| Formula | Space group | Theory | Result |
|---|---|---|---|
| Sr2BiF2 | I4/mmm | r²SCAN | cell volume 238.0 Å³; number of atoms in the cell 10 |
| monoclinic Mg$_{3}$GaN$_{3}$ | Cc | r²SCAN | cell volume 347.5 Å³; number of atoms in the cell 28 |
| cubic ZrIrCuIn | F$\bar{4}$3m | BEEF-vdW | cell volume (Z = 4) 279.9 Å³ |
| ZnCdTi4O10 | Amm2 | GFN1-xTB (tight binding) | cell volume 416.6 Å³; number of formula units Z 2 |
| monoclinic Sr$_{4}$PBr$_{5}$ | C2/m | GGA-PBEsol | cell volume (20 atoms) 693.5 Å³ |
| monoclinic K$_{2}$Mg(CO$_{3}$)$_{2}$ | Cm | PBE0 | cell volume 295.9 Å³; number of formula units Z 2 |
| monoclinic KNd$_{2}$NbO$_{6}$ | C2/m | r²SCAN | cell volume (40 atoms) 606.0 Å³; volume per atom 15.15 Å³ |
| hexagonal V$_{3}$AlC$_{2}$ | P6$_{3}$/mmc | PET-OMat-S (machine-learned potential) | cell volume (12 atoms) 133.0 Å³ |
| tetragonal SrPbTi$_{2}$O$_{6}$ | P4mm | MACE-MPA-0 (machine-learned potential) | cell volume (10 atoms) 127.4 Å³; volume per atom 12.74 Å³ |
| tetragonal Rb$_{2}$MoBr$_{4}$ | P4/mmm | r²SCAN+U | cell volume 273.5 Å³; number of atoms in the cell 7; volume per atom 39.07 Å³ |
| tetragonal RbNiSe$_{2}$ | I$\bar{4}$m2 | r²SCAN+rVV10 | cell volume (Z = 2) 198.8 Å³ |
| In2Hf2O7 | C2/m | GGA-PBEsol | cell volume (22 atoms) 328.9 Å³ |
| alpha-MgH$_{2}$ | P4$_{2}$/mnm | vdW-DF2 | cell volume 61.98 Å³; number of atoms in the cell 6 |
| monoclinic PtSi$_{2}$As$_{2}$ | P2$_{1}$ | r²SCAN+rVV10 | cell volume (Z = 2) 181.1 Å³ |
| orthorhombic ordered In$_{0.5}$Ga$_{0.5}$Se$_{0.25}$Te$_{0.75}$ | Fmm2 | GGA-PBE | cell volume (32 atoms) 970.1 Å³ |
| tetragonal Ba$_{2}$TaGeO$_{6}$ | P4/mmm | HSE | cell volume (Z = 1) 135.9 Å³ |
| rhombohedral AgF | R$\bar{3}$m | r²SCAN | cell volume (hexagonal axes, Z = 3) 86.10 Å³; volume per atom 14.35 Å³ |
| tetragonal Zr$_{2}$Ru$_{5}$GaSi$_{2}$ | P4/mbm | r²SCAN | cell volume (Z = 2) 299.8 Å³ |
| hexagonal Hf$_{6}$NiTe$_{2}$ | P$\bar{6}$2m | r²SCAN | cell volume 183.6 Å³; number of formula units Z 1 |
| monoclinic LiCdGa$_{2}$ | P2/m | r²SCAN | cell volume (12 atoms) 212.8 Å³; volume per atom 17.73 Å³ |
| monoclinic MgSnSe$_{2}$ | C2/m | GGA-PBEsol | cell volume 377.4 Å³; number of atoms in the cell 16 |
| hexagonal TlZrS$_{2}$ | P6$_{3}$/mmc | r²SCAN | cell volume 193.4 Å³; number of atoms in the cell 8 |
| TiNbMoPt | F-43m | SevenNet-l3i5 (machine-learned potential) | cell volume (Z = 4) 257.8 Å³; volume per atom 16.12 Å³ |
| monoclinic La$_{3}$YIn$_{4}$Bi$_{4}$Sb$_{4}$ | Pm | r²SCAN+rVV10 | cell volume 477.3 Å³; number of atoms in the cell 16 |
| Al6P3AsSb2 | P3m1 | GGA-PBEsol | cell volume 283.3 Å³; number of formula units Z 1 |
| monoclinic Pb$_{3}$GeO$_{5}$ | P2$_{1}$ | GGA-PBE | cell volume 327.4 Å³; number of formula units Z 2; volume per atom 18.19 Å³ |
| tetragonal Cd$_{2}$ZnSe$_{2}$Te | I$\bar{4}$m2 | DFT-LDA | cell volume (Z = 2) 320.7 Å³ |
| trigonal SrEuZn$_{2}$O$_{2}$S$_{2}$ | P3m1 | r²SCAN | cell volume 151.2 Å³; number of atoms in the cell 8; volume per atom 18.90 Å³ |
| trigonal Cs$_{2}$RbBr$_{3}$ | P$\bar{3}$m1 | mBEEF | cell volume (Z = 1) 284.9 Å³ |
| MgNiRuP2 | I-4m2 | r²SCAN | cell volume 139.1 Å³; number of atoms in the cell 10 |
| tetragonal Sc$_{3}$PdGa$_{2}$ | P4/mmm | r²SCAN | cell volume (6 atoms) 110.4 Å³ |
| α-Ti | P6$_{3}$/mmc | OFR2 | cell volume (2 atoms) 34.04 Å³ |